Calculations on RbPbI2F (P4/mmm, no. 123) with r2SCAN+rVV10 shifted to the HSE06 gap yield a long-wavelength refractive index of 2.14, an ion-clamped dielectric constant of 4.57, a real refractive index (589 nm) of 2.47, an optical anisotropy Δn in the long-wavelength limit of 0.492, a 589 nm birefringence of 0.879 and a threshold energy for direct absorption of 1 per micrometer of 2.14 eV.
Calculations on CsKPtP2 (Cmcm, no. 63) with r2SCAN+rVV10 shifted to the HSE06 gap yield a long-wavelength refractive index of 2.74, an ion-clamped dielectric constant of 7.51, a real refractive index (589 nm) of 3.72, an optical anisotropy Δn in the long-wavelength limit of 0.559, a 589 nm birefringence of 1.816 and a threshold energy for direct absorption of 1 per micrometer of 2.06 eV.
With r2SCAN+U shifted to the HSE06 gap, we obtain for Ca2Mo3O8 (P-1) a long-wavelength refractive index of 2.17, an ion-clamped dielectric constant of 4.72, a real refractive index (589 nm) of 2.34, an optical anisotropy Δn in the long-wavelength limit of 0.270, a 589 nm birefringence of 0.554 and a threshold energy for direct absorption of 1 per micrometer of 1.94 eV.
With r2SCAN shifted to the HSE06 gap, we obtain for InHf3F15 (R-3c) a long-wavelength refractive index of 1.56, an ion-clamped dielectric constant of 2.45, a real refractive index (589 nm) of 1.57, an optical anisotropy Δn in the long-wavelength limit of 0.001, a 589 nm birefringence of 0.001 and a V-number of 89.
Calculations on K3NpF6 (P21/c) with r2SCAN shifted to the HSE06 gap yield a long-wavelength refractive index of 1.45, an ion-clamped dielectric constant of 2.10, a real refractive index (589 nm) of 1.46, an optical anisotropy Δn in the long-wavelength limit of 0.027, a 589 nm birefringence of 0.035 and a threshold energy for direct absorption of 1 per micrometer of 4.63 eV.
With r2SCAN shifted to the HSE06 gap + SOC, we obtain for Sr4Th3ZrN8 (R-3m, no. 166) a long-wavelength refractive index of 2.66, an ion-clamped dielectric constant of 7.05, a real refractive index (589 nm) of 2.87, an optical anisotropy Δn in the long-wavelength limit of 0.206, a 589 nm birefringence of 0.028 and a threshold energy for direct absorption of 1 per micrometer of 1.28 eV.
Calculations on AsN4S4F5 (P2_1/m, no. 11) with r2SCAN+rVV10 shifted to the HSE06 gap yield a long-wavelength refractive index of 2.03, an ion-clamped dielectric constant of 4.13, a real refractive index (589 nm) of 2.25, an optical anisotropy Δn in the long-wavelength limit of 0.613, a 589 nm birefringence of 0.901 and a threshold energy for direct absorption of 1 per micrometer of 2.64 eV.
Calculations on RbCeMnTe3 (Cmcm, no. 63) with r2SCAN+rVV10 shifted to the HSE06 gap yield a long-wavelength refractive index of 2.32, an ion-clamped dielectric constant of 5.37, a real refractive index (589 nm) of 2.46, an optical anisotropy Δn in the long-wavelength limit of 0.156, a 589 nm birefringence of 0.212 and a threshold energy for direct absorption of 1 per micrometer of 2.48 eV.
Calculations on C3H4N2OS (P2_1/c, no. 14) with r2SCAN+rVV10 shifted to the HSE06 gap yield a long-wavelength refractive index of 1.82, an ion-clamped dielectric constant of 3.33, a real refractive index (589 nm) of 1.87, an optical anisotropy Δn in the long-wavelength limit of 0.414, a 589 nm birefringence of 0.455 and a V-number of 27.
With r2SCAN+U+rVV10 shifted to the HSE06 gap, we obtain for PbCdMn2Br8 (P2/m, no. 10) a long-wavelength refractive index of 2.08, an ion-clamped dielectric constant of 4.33, a real refractive index (589 nm) of 2.16, an optical anisotropy Δn in the long-wavelength limit of 0.021, a 589 nm birefringence of 0.013 and a V-number of 18.
With r2SCAN+U shifted to the HSE06 gap, we obtain for Ba7MnFe6F34 (C2/m) a long-wavelength refractive index of 1.55, an ion-clamped dielectric constant of 2.41, a real refractive index (589 nm) of 1.57, an optical anisotropy Δn in the long-wavelength limit of 0.009, a 589 nm birefringence of 0.015 and a V-number of 32.
With r2SCAN+rVV10 shifted to the HSE06 gap, we obtain for AlSn4Sb5 (R3m, no. 160) a long-wavelength refractive index of 3.61, an ion-clamped dielectric constant of 13.0, a real refractive index (589 nm) of 3.96, an optical anisotropy Δn in the long-wavelength limit of 0.119, a 589 nm birefringence of 0.232 and a threshold energy for direct absorption of 1 per micrometer of 1.17 eV.